Computed values

Task: estimate the DFT-r2SCAN result for cubic Pt2Y [#227].
Answer: solar absorption efficiency of a flat surface 40 %, −ε′/ε″ (633 nm) 0.00, optical reflectivity at a wavelength of 633 nm 59 % and T_vis (daylight, 10 nm thick film) 12 %